Calculated properties

compound	symmetry	method	electron density of states mass [m_e]	effective density of conduction states at 300 K [per cm³]	distance to the next conduction band [eV]	hole mass [m_e]	hole density of states mass [m_e]	effective density of valence states at 300 K [per cm³]
tetragonal Ce₂N₂Te	I4/mmm	DFT-r2SCAN	13	1.2e+21	0.00	0.58	2.3	8.6e+19
tetragonal LiV₃Co₄Sb₄	I4̄2m	DFT-r2SCAN	0.96	2.4e+19	0.28	2.0	7.0	4.7e+20